1. La6NiRhIn2 [P-1]: r²SCAN distance between the nearest lanthanum and nickel atoms 2.65 Å, distance between the nearest lanthanum and rhodium atoms 2.79 Å, distance between the nearest lanthanum and indium atoms 3.33 Å
2. Fm-3m ThN(100) on F-43m AlP(100): r2SCAN+rVV10 (remark: this method failed a lab check: work of separation) work per unit area to separate the interface into two free surfaces 2.02 J/m2
3. tetragonal CaCu₂SiS₄ [I-42m]: SevenNet-0 (machine-learned potential) Voigt–Reuss–Hill shear modulus 15.03 GPa, Hill-averaged Young's modulus 41.63 GPa, elastic constant C11 109.4 GPa, elastic constant C12 68.28 GPa, elastic constant C13 56.77 GPa, elastic constant C33 51.16 GPa
4. tetragonal CaRh₄Si₃ [P4/mmm]: r²SCAN width of the photon-energy range with hyperbolic dispersion 0.00 eV, mean imaginary dielectric constant ε₂ due to interband transitions at wavelengths of 800 to 2500 nm 28
5. AlN(000-1)/Pd₂As interface: r²SCAN interfacial energy γ 2.12 J/m2
6. Y4AlSbS9 [Aea2]: r²SCAN sulfur 3p band centre (filled states only, valence band top at zero) -2.01 eV
7. monoclinic Sr₂Ni₆Sn [C2/m], +1% axial strain along [100] at fixed cross-section: r²SCAN density of states within about 0.2 eV of the Fermi energy 0.877 states/eV per atom, strain energy per atom 0.677 meV per atom, axial stress under uniaxial loading (tensile positive) 1.088 GPa
8. trigonal LiHgGaF₆ [P-31c]: r²SCAN mean Bader effective charge QB of Li 0.92 e, mean Bader effective charge QB of Hg 1.41 e, mean Bader effective charge QB of Ga 2.20 e, mean Bader effective charge QB of F -0.75 e
9. monoclinic Fe₃Ga₄ [C2/m]: r²SCAN (remark: without LO-TO splitting) top zone-centre optical mode 293 cm-1
10. Pt6AuSn [Fm-3m]: r²SCAN ρ 19.20 g/cm³, cohesive energy 5.25 eV/atom, DOS at the Fermi level 0.893 per eV per atom
11. monoclinic Y₂Rh₂Si [C2/c]: r²SCAN mean imaginary dielectric constant ε₂ due to interband transitions at wavelengths of 800 to 2500 nm 36
12. tetragonal La₃SnN₂ [I4/mmm], pressurized to 2 GPa: r²SCAN cell length a 4.860 Å, unit cell dimension c 12.22 Å, ρ 6.482 g/cm³, mean nearest-neighbour distance 2.607 Å, smallest first-neighbour distance of tin 3.437 Å, longest center-to-vertex distance in the Sn coordination polyhedron 4.186 Å
13. MoRu7 [P-6m2]: r²SCAN EFG tensor eigenvalue Vzz for Mo -3.28 ×10²¹ V/m², molybdenum electric field gradient (EFG) asymmetry parameter 0.00, absolute value of eQV_zz/h at the molybdenum nucleus 1.74 MHz, frequency of the uppermost Mo NQR line 0.523 MHz
14. orthorhombic BaSbO₂Cl [Cmcm]: Boltzmann equation in r2SCAN relative coherence contribution to the lattice thermal conductivity at room temperature (BTE, r2SCAN) 3.57 %, κL,max/κL,min at room temperature (r2SCAN, BTE) 4.06, lowest directional κL at room temperature (r2SCAN, phonon BTE) 1.80 W/m-K, average relative linewidth ⟨Γ/ω⟩ at room temperature from the r2SCAN phonon Boltzmann equation 2.36 %, mean phonon thermal conductivity at room temperature calculated with the r2SCAN functional 4.04 W/m-K
15. orthorhombic La₃Y₃Li₃Mg₂Al [Imm2], lattice parameters set to La₃Y₃Zn₃Mg₂Al values: HSE06 calculated band gap 0.00 eV
16. amorphous Si₀.₆Mg₀.₄OxNy (N/(N+O) = 0.51): r2SCAN+rVV10 (remark: a learned potential made the glass) mass density 2.93 g/cm³
17. monoclinic Bi₄Te₅S [Cm]: r2SCAN+rVV10 avg. on-site spring constant k of Bi 74 N/m, avg. on-site spring constant k of Te 69 N/m, avg. on-site spring constant k of S 61 N/m
18. amorphous Hf0.9Mg0.1O1.63N0.18 on 4H-SiC: r2SCAN with hybrid band edges (remark: a learned potential made the glass; this method failed a lab check: barrier for electrons) conduction band offset (CBO, barrier for electrons) 0.69 eV
19. tetragonal La₂AgCu₃Al₄ [P-4m2], point defect Cu_Al[0] (site 3 of 3), 30-atom simulation cell, with respect to the elemental phases: r2SCAN+SOC E_f 0.99 eV
20. tetragonal ZrMoSi₆ [P4/mmm], lattice parameters set to ZrMoAl₆ values: PBEsol+DMFT largest long-lived d-shell local moment in the paramagnetic state 0.324 Bohr magnetons, largest instantaneous d-electron local moment 1.761 Bohr magnetons, ratio of the quasiparticle effective mass to the band mass 1.123
21. rhombohedral RhIrPt₂ [R3m]: r²SCAN mean Bader effective charge QB of Rh 0.15 e, mean Bader effective charge QB of Ir 0.03 e, mean Bader effective charge QB of Pt -0.09 e
22. rhombohedral BaCu₄As₂ [R-3m]: r²SCAN absolute value of eQV_zz/h at the arsenic nucleus 9.31 MHz, frequency of the uppermost As NQR line 4.66 MHz
23. rhombohedral LaIrAl₂ [R-3m]: r²SCAN EFG tensor eigenvalue Vzz for La -3.21 ×10²¹ V/m², lanthanum electric field gradient (EFG) asymmetry parameter 0.00, absolute value of eQV_zz/h at the lanthanum nucleus 16.0 MHz, frequency of the uppermost La NQR line 3.42 MHz, EFG tensor eigenvalue Vzz for Al 3.05 ×10²¹ V/m², aluminum electric field gradient (EFG) asymmetry parameter 0.00
24. AcInF6 [R-3m], at 8 GPa: PBEsol min. optical phonon freq. at Γ (imag. as negative) -126.3 cm-1, mean electronic dielectric constant ε∞ 2.776, n∞ (orientational average) 1.666, extraordinary minus ordinary refractive index 0.040
25. orthorhombic Ba₂YInO₅ [Cmc2₁], for T = 600 K: r²SCAN frequency at 50% cumulative lattice thermal conductivity for 100 nm grains 70 cm-1, frequency at 90% cumulative lattice thermal conductivity for 100 nm grains 221 cm-1
26. ThFe2SnC [Cmcm], double counting: fixed, bands: pbesol, kelvin: 600: PBEsol+DMFT at 600 K with a fixed double counting magnetic-ion contribution to the states at the poorer edge of the DMFT gap (0 if there is no gap or a wide band sets it) 0.00 %
27. triclinic TlIrH₂Cl₈ [P-1]: r2SCAN+rVV10 splitting of the top two valence bands 0.28 eV
28. orthorhombic VFeSi [Pnma]: r²SCAN EFG tensor eigenvalue Vzz for V 1.16 ×10²¹ V/m², vanadium electric field gradient (EFG) asymmetry parameter 0.40, absolute value of eQV_zz/h at the vanadium nucleus 1.45 MHz, frequency of the uppermost V NQR line 0.306 MHz, EFG tensor eigenvalue Vzz for Fe 1.81 ×10²¹ V/m², iron electric field gradient (EFG) asymmetry parameter 0.71
29. CuZnV2O6 [C2]: r2SCAN+U calculated smallest direct band-gap energy Eg,dir 0.41 eV
30. tetragonal Sr₃CaS₄ [P4/mmm]: HSE06 calculated band gap 3.41 eV
31. rhombohedral FeF₃, (11-20) facet: r2SCAN+U surface formation energy 0.77 J/m2
32. bcc Nb(110) grown on rhombohedral LaAlO₃(10-14): r2SCAN+rVV10 minimum distance across the interface d_min 2.17 Å, dipole potential step across the interface 1.42 eV